Compound; Symmetry; Functional; Remark; Result
ZnSnO; I4/mmm, No. 139; r2SCAN+rVV10; -; total magnetization 0.00 μB per formula unit
Sc3ZrN4; P2/c, No. 13; DFT (r2SCAN); -; magnetic moment 0.00 μB/formula unit
BaMnO3; R3m; DFT-PBEsol; another spin order may be lower; total spin moment per formula unit 1.0 μB
SrMg2Ag; Cmcm, No. 63; DFT (r2SCAN); -; magnetic moment 0.00 μB per formula unit
Nb3Mo2O12; Pbcn, No. 60; DFT (r2SCAN); -; magnetic moment 3.00 μB per formula unit
NbPt2Ni; C2/m, No. 12; vdW-DF-cx; -; net moment 0.00 μB/formula unit
Ir2AsO5; C2/m; r2SCAN+rVV10; the magnetic order is undecided; net magnetic moment 0.94 μB/formula unit
CaIrO3; Cmcm; r2SCAN+rVV10; the magnetic order is undecided; net moment 0.00 μB/formula unit
LaTaN2; R-3m; DFT (r2SCAN); -; total magnetic moment 0.00 μB per formula unit
NaLi2GaP2; Pmc21; r2SCAN+rVV10; -; magnetic moment per formula unit 0.00 μB
Co5Al; P4/mmm; DFT (LDA); -; magnetic moment 6.84 μB per formula unit
BaRuIn3; Pm-3m, No. 221; DFT (r2SCAN); -; total spin moment 0.53 μB per formula unit
TiMnSb; F-43m; DFT (r2SCAN); -; total magnetic moment 1.8 μB/formula unit
KLaCu2As2; P-3m1, No. 164; DFT (r2SCAN); -; total magnetization 0.00 μB per formula unit
α-ZrNBr; -; r2SCAN+D4; -; net magnetic moment 0.00 μB/formula unit
RbCuPaTe3; Cmcm; r2SCAN+rVV10; -; total spin moment 0.00 μB/formula unit
SrCd4Ge2; Cmmm, No. 65; DFT (r2SCAN); -; net moment per formula unit 0.00 μB
LiBiCr2O6; Cmm2, No. 35; DFT (r2SCAN); another spin order may be lower; net moment per formula unit 4.0 μB
MnFe3Si4; R3, No. 146; v2-sregTM; -; magnetic moment per formula unit 0.99 μB
CsCl-type ScZn; -; DFT (r2SCAN); -; total spin moment 0.00 μB per formula unit
CuMnRhO4; Imma, No. 74; HSE06+D3; -; total magnetic moment 3.00 μB/formula unit
Li2MgZnP2; R3m, No. 160; hybrid DFT (HSE06); -; magnetic moment per formula unit 0.00 μB
K2BeF4; Fd-3m, No. 227; r2SCAN+rVV10; -; total magnetic moment 0.00 μB per formula unit
MnAgIn2Te4; I-42m, No. 121; hybrid DFT (HSE06); another spin order may be lower; magnetic moment per formula unit 4.55 μB